Pd6Tl2H (P4/mmm) by r²SCAN+DMFT at 600 K with a fixed double counting → magnetic ions' share of the states at the poorer edge of the gap by DMFT, taken as 0 if there is no gap or a wide band sets it 0.00 %
TaMoMn4 (P63mc), double counting: fixed, bands: pbesol, kelvin: 600 by PBEsol+DMFT at 600 K with a fixed double counting → magnetic ions' share of the states at the poorer edge of the gap by DMFT, taken as 0 if there is no gap or a wide band sets it 0.00 %